DFT results

| Crystal | Symmetry | Theory | Ge-site Vzz [×10²¹ V/m²] | Ge-site field-gradient asymmetry parameter | Magnitude of the Ge quadrupole coupling constant [MHz] | Ge NQR frequency ν_NQR (highest line) [MHz] |
|---|---|---|---|---|---|---|
| orthorhombic Sr2Ga5Ge | Cmcm, #63 | r²SCAN | -8.70 | 0.10 | 41.3 | 6.87 |